Formula, Space group, Functional, "r2SCAN-BTE phonon thermal conductivity at 300 K, maximised over all directions [W/mK]"
Sr3GaP3, #64, r²SCAN+rVV10, 2.81
Ag2MgSiTe4, #121, r²SCAN+rVV10, 1.09